BaSm2CoO5 [Immm] by r2SCAN+U => E_form -3.08 eV/atom
Mg2CrAu [P4/mmm] by DFT-r2SCAN => E_form -0.27 eV/atom
Ni3Rh3S8 [R-3m] by DFT-r2SCAN => E_form -0.56 eV/atom
La6CuSe5 [C2/m] by r2SCAN+rVV10 => E_form -1.90 eV/atom
PdAsO4 [C2/c] by DFT-r2SCAN => E_form -0.82 eV/atom
Ti3NiO [Cmcm] by DFT-PBEsol => E_form -1.36 eV/atom
FeTa2S5 [Cmcm] by r2SCAN+rVV10 => E_form -1.02 eV/atom
La2AlGe6 [C2/m] by DFT-r2SCAN => E_form -0.53 eV/atom
RbAuSeS2 [C2/c] by r2SCAN+rVV10 => E_form -0.53 eV/atom
GdAsS [Pnma] by DFT-r2SCAN => E_form -1.77 eV/atom
Sc3RuZn8 [R3m] by DFT-r2SCAN => E_form -0.36 eV/atom
LiCrMo2O8 [P-1] by r2SCAN+U => E_form -2.11 eV/atom
CdSe [R3m] by r2SCAN+SOC (remark: doubtful: it includes the strain energy of another functional's geometry) => E_form -0.76 eV/atom; vs observed: CdSe (α (hexagonal), P63mc): formation enthalpy = -136 kJ/mol (298 K)
B6Sb [R-3m] by DFT-PBEsol => E_form 0.03 eV/atom
CsOH [Cmc2_1] by LAK => E_form -1.45 eV/atom; vs observed: CsOH (Cmcm): formation enthalpy = -406 kJ/mol, or -1.4 eV/atom
Ca2Ru2Zn [Immm] by DFT-r2SCAN => E_form -0.10 eV/atom
Zr5S2Se6Te2 [P3m1] by rVV10 => E_form -1.29 eV/atom
Zr4PdHg [P4/mmm] by BEEF-vdW => E_form -0.26 eV/atom
MgPaSbO6 [P-31c] by DFT-r2SCAN => E_form -2.79 eV/atom
La2ZnRhSe6 [P2_1/c] by r2SCAN+rVV10 => E_form -1.44 eV/atom
CsCuUTe3 [Cmcm] by r2SCAN+rVV10 => E_form -0.97 eV/atom
RbKAu2S2 [Amm2] by r2SCAN+rVV10 => E_form -0.84 eV/atom
Lu3MgCo2 [P4/mmm] by DFT-r2SCAN => E_form -0.20 eV/atom
KTl15Bi4 [P4/mmm] by r2SCAN+rVV10 => E_form -0.06 eV/atom